{"compound": "Be2Zn3S3Te2", "space_group": "R3m", "method": "r²SCAN", "electron effective mass [m_0]": 0.23}
{"compound": "In6S3Se2Te", "space_group": "P3m1, trigonal", "method": "SCAN+rVV10", "remark": "doubtful: the gap is so narrow that the bands may be inverted", "electron effective mass [m_0]": 0.14}
{"compound": "C6H14Se5", "space_group": "C2, monoclinic", "system": "under 3 GPa", "method": "MS-B86bl", "electron effective mass [m_0]": 0.94}
{"compound": "C4Cu4N4SSe3", "space_group": "Cm, monoclinic", "method": "GGA-PBEsol", "remark": "doubtful", "electron effective mass [m_0]": 0.48}
{"compound": "AlCrLa3Se7", "space_group": "P1, triclinic", "method": "r²SCAN+rVV10", "electron effective mass [m_0]": 4.10}
{"compound": "H4Mg2Os", "space_group": "Cmcm, orthorhombic", "method": "r²SCAN", "electron effective mass [m_0]": 0.84}
{"compound": "Li3NaNp2Se6", "space_group": "C2/m, monoclinic", "method": "r²SCAN", "electron effective mass [m_0]": 44.00}
{"compound": "Ni3Se4Tl2", "space_group": "Fmmm, orthorhombic", "method": "r²SCAN", "electron effective mass [m_0]": 0.45}
{"compound": "C2F6MgO6S2", "space_group": "R-3, rhombohedral", "system": "two-dimensional crystal, 1 monolayer", "method": "HSE06+D3", "electron effective mass [m_0]": 0.93}
{"compound": "SrPtF6", "space_group": "R-3", "method": "r²SCAN", "electron effective mass [m_0]": 4.90}
{"compound": "NaGaCl4 (sodium tetrachlorogallate)", "space_group": "P2_12_12_1, orthorhombic", "method": "r²SCAN+rVV10", "electron effective mass [m_0]": 0.59}
{"compound": "K2Na2O4Th", "space_group": "C2/m, monoclinic", "method": "r²SCAN", "electron effective mass [m_0]": 0.67}
{"compound": "BrCl2IN2", "space_group": "P-1, triclinic", "method": "rVV10", "electron effective mass [m_0]": 1.20}
{"compound": "AsCu3O6", "space_group": "Cmc2_1, orthorhombic", "method": "r²SCAN", "electron effective mass [m_0]": 2.90}
{"compound": "K2CrCl5·H2O", "space_group": "Pnma, orthorhombic", "method": "r²SCAN+U", "electron effective mass [m_0]": 6.10}
{"compound": "Sr3AsP2", "space_group": "P-62m", "method": "r²SCAN+rVV10", "electron effective mass [m_0]": 0.33}
{"compound": "CsIF6 (cesium hexafluoroiodate(V))", "space_group": "R-3m, rhombohedral", "method": "r²SCAN", "remark": "doubtful", "electron effective mass [m_0]": 2.21}
{"compound": "F8Fe5O2", "space_group": "P2_1/c, monoclinic", "method": "r²SCAN+U", "electron effective mass [m_0]": 42.00}
{"compound": "Bi2Li3PmS6", "space_group": "C2/m, monoclinic", "method": "r²SCAN", "electron effective mass [m_0]": 0.59}
{"compound": "CoCuO12V4", "space_group": "P1, triclinic", "method": "r²SCAN+U", "electron effective mass [m_0]": 19.00}
{"compound": "CdGeIn2O6", "space_group": "R3, rhombohedral", "method": "r²SCAN", "electron effective mass [m_0]": 0.20}
{"compound": "B2Ca2MnO6", "space_group": "P-1, triclinic", "method": "r²SCAN+U", "electron effective mass [m_0]": 0.84}
{"compound": "CsMgPS4", "space_group": "P2_1/m, monoclinic", "method": "r²SCAN+rVV10", "electron effective mass [m_0]": 0.71}
{"compound": "Cs3PbMn2Br9", "space_group": "P-3m1", "method": "r²SCAN+U+rVV10", "electron effective mass [m_0]": 0.40}
{"compound": "CdAs2 (cadmium diarsenide)", "space_group": "P2_1/c, monoclinic", "method": "r²SCAN+rVV10", "electron effective mass [m_0]": 0.14, "measured": "CdAs2 (I4122): electron mass 0.2 m_e"}
{"compound": "BeNa2Te2", "space_group": "Ibam, orthorhombic", "method": "r²SCAN+rVV10", "electron effective mass [m_0]": 0.68}
{"compound": "C8H9NOSe", "space_group": "P-1, triclinic", "system": "under 1.5 GPa", "method": "GAM", "remark": "doubtful", "electron effective mass [m_0]": 3.59}
{"compound": "InPPd2Zr2", "space_group": "I-42d, tetragonal", "method": "r²SCAN", "remark": "doubtful", "electron effective mass [m_0]": 0.55}
{"compound": "CrN3Ra2", "space_group": "P-1, triclinic", "method": "r²SCAN", "electron effective mass [m_0]": 1.20}
{"compound": "IrLiTe2", "space_group": "R-3m, rhombohedral", "method": "r²SCAN+D3(BJ)", "electron effective mass [m_0]": 0.47}
{"compound": "S2Se5TeW4", "space_group": "Cm, monoclinic", "method": "optB88-vdW", "electron effective mass [m_0]": 0.49}
{"compound": "AsBr5K2", "space_group": "I4mm, tetragonal", "method": "r²SCAN+rVV10", "electron effective mass [m_0]": 0.59}